First-principles data

r²SCAN predicts that orthorhombic In4IrS (space group #74) has a reflectance at 450 nm of 41 %, a reflectance at 550 nm of 45 %, a reflectance at 633 nm of 41 % and a reflectance at 650 nm of 41 %.
r²SCAN gives hexagonal Ga2ZnHf6 (space group #189) a reflectance at 450 nm of 48 %, a reflectance at 550 nm of 56 %, a reflectance at 633 nm of 58 % and a reflectance at 650 nm of 58 %.
r²SCAN predicts that tetragonal InNbHf2 (space group #123) has a reflectance at 450 nm of 51 %, a reflectance at 550 nm of 45 %, a reflectance at 633 nm of 48 % and a reflectance at 650 nm of 47 %.
r²SCAN predicts that tetragonal InZnPt2 (space group #139) has a reflectance at 450 nm of 47 %, a reflectance at 550 nm of 42 %, a reflectance at 633 nm of 56 % and a reflectance at 650 nm of 58 %.
r²SCAN gives InTiSe2 (space group R3m) a reflectance at 450 nm of 34 %, a reflectance at 550 nm of 34 %, a reflectance at 633 nm of 39 % and a reflectance at 650 nm of 43 %.
r²SCAN predicts that monoclinic Pt2Ir2Rh (space group #12) has a reflectance at 450 nm of 76 %, a reflectance at 550 nm of 77 %, a reflectance at 633 nm of 78 % and a reflectance at 650 nm of 78 %.
r²SCAN predicts that orthorhombic Pt4Ca3Ge4 (space group #71) has a reflectance at 450 nm of 42 %, a reflectance at 550 nm of 46 %, a reflectance at 633 nm of 47 % and a reflectance at 650 nm of 48 %.
r²SCAN predicts that orthorhombic GaRh2Sc2 (space group #71) has a reflectance at 450 nm of 47 %, a reflectance at 550 nm of 44 %, a reflectance at 633 nm of 48 % and a reflectance at 650 nm of 48 %.
r²SCAN gives trigonal AgCu2YP2 (space group #164) a reflectance at 450 nm of 39 %, a reflectance at 550 nm of 42 %, a reflectance at 633 nm of 50 % and a reflectance at 650 nm of 50 %.
r²SCAN predicts that rhombohedral Pt7Sr2 (space group #166) has a reflectance at 450 nm of 58 %, a reflectance at 550 nm of 62 %, a reflectance at 633 nm of 64 % and a reflectance at 650 nm of 65 %.
r²SCAN gives hexagonal SnHfCu2 (space group #194) a reflectance at 450 nm of 58 %, a reflectance at 550 nm of 54 %, a reflectance at 633 nm of 52 % and a reflectance at 650 nm of 52 %.
r²SCAN predicts that hexagonal Zn3Pd2Zr (space group #191) has a reflectance at 450 nm of 54 %, a reflectance at 550 nm of 51 %, a reflectance at 633 nm of 53 % and a reflectance at 650 nm of 54 %.